Calculations on K3Ag3Sb2 [R-3m] with PET-OMat-S+D3(BJ) (machine-learned potential) yield a unit-cell volume (hexagonal axes, 24 atoms) of 711.8 Å³.
Calculations on Mg4PdPt [I422] with r²SCAN yield a volume of the conventional unit cell (12 atoms) of 224.8 Å³ and a volume per atom of 18.73 Å³.
Calculations on Ba2ZnMoO6 [Fm-3m] with GGA-PBE yield a conventional cell volume (Z = 4) of 547.3 Å³.
With r²SCAN, we obtain for Hf3NbCN3 [Amm2] a unit cell volume (16 atoms) of 185.8 Å³.
Calculations on VTaCS2 [P3m1] with rVV10 yield a cell volume V (5 atoms) of 76.14 Å³ and a volume per atom of 15.23 Å³.
Calculations on Hf3ZrO6 [Cmm2] with r²SCAN yield a volume of the unit cell of 221.0 Å³ and a number of formula units Z of 2.
With r2SCAN+D3(BJ)-ATM, we obtain for Fr2NaGaCl5F [I4mm] a unit cell volume of 527.9 Å³ and a number of formula units Z of 2.
Calculations on CuAl [P42/mmc] with AM05 yield a unit cell volume of 104.4 Å³, a number of formula units Z of 4 and a volume per atom of 13.05 Å³.
With GGA-PBEsol, we obtain for GeSiO4 [Cc] a conventional cell volume of 888.6 Å³ and a number of atoms in the cell of 48.
With HSE, we obtain for Ba4Mg(CN2)4F2 [P21/c] a unit cell volume of 575.3 Å³, a number of formula units Z of 2 and a volume per atom of 15.14 Å³.
With r2SCAN+U, we obtain for Ti19O30 [P1] a cell volume (Z = 1) of 533.1 Å³ and a volume per atom of 10.88 Å³.
Calculations on EuCu8Cd3Ge4Te4Se12 [Pm] with r2SCAN+rVV10 yield a unit-cell volume of 777.3 Å³ and a number of formula units Z of 1.
Calculations on Ga6N2As3Sb [Pmm2] with r²SCAN yield a conventional cell volume (12 atoms) of 229.0 Å³ and a volume per atom of 19.08 Å³.
With HSE12, we obtain for Ca2Tl3Al [Cm] a cell volume V (12 atoms) of 328.1 Å³.
With PET-MAD-S 1.6 (machine-learned potential), we obtain for Rb2TeAt6 [I4/m] a cell volume (18 atoms) of 893.4 Å³.
Calculations on Co3Si [Cmcm] with GGA-PBEsol yield a unit cell volume of 165.3 Å³, a number of formula units Z of 4 and a volume per atom of 10.33 Å³.
With r²SCAN, we obtain for MgTeO4 [I41md] a cell volume V (24 atoms) of 265.0 Å³.
Calculations on CoCuAu2In2 [C2/m] with PET-OMat-S (machine-learned potential) yield a conventional cell volume of 231.5 Å³ and a number of atoms in the cell of 12.
Calculations on RbYCdN2 [P222] with PET-OMAD-S (machine-learned potential) yield a unit-cell volume (10 atoms) of 239.9 Å³.
Calculations on NaAlH4 [I41/a] with GGA-PBEsol yield a volume of the unit cell of 259.9 Å³ and a number of formula units Z of 4.
Calculations on Mg5CdS6 [P31m] with r²SCAN yield a unit-cell volume of 277.3 Å³ and a number of atoms in the cell of 12.
Calculations on Li3Ni2Ga3 [I-42d] with GGA-PBE yield a unit cell volume (Z = 4) of 413.4 Å³.
With GGA-PBEsol, we obtain for SrPt2CuSi2 [P-3m1] a unit cell volume of 106.9 Å³ and a number of formula units Z of 1.
Calculations on CdGa4Sb4S [R3m] with vdW-DF2 yield a volume of the unit cell (hexagonal axes) of 962.3 Å³, a number of atoms in the cell of 30 and a volume per atom of 32.08 Å³.
With r2SCAN+U, we obtain for BaWF6 [C2/m] a unit cell volume of 241.6 Å³ and a number of formula units Z of 2.
Calculations on β-K3AlF6 with r2SCANh yield a volume of the unit cell (Z = 10) of 1499 Å³.
Calculations on CsRbNa2Cd2O4 [C2] with GGA-PBEsol yield a cell volume of 368.4 Å³ and a number of formula units Z of 2.
Calculations on HfIrCu [Cmcm] with AM05 yield a volume of the conventional unit cell of 188.3 Å³ and a number of atoms in the cell of 12.
Calculations on SbAs3Te6 [P3m1] with optB86b-vdW yield a unit cell volume of 296.6 Å³ and a number of formula units Z of 1.
Calculations on SnMo2Se5 [P-1] with r2SCAN+rVV10 yield a unit cell volume (Z = 8) of 1446 Å³.
With PET-OMAD-S (machine-learned potential), we obtain for AgCuGa [I4mm] a cell volume of 86.17 Å³ and a number of atoms in the cell of 6.
With mBEEF, we obtain for LiMg2InSe4 [Ama2] a cell volume V (32 atoms) of 837.8 Å³.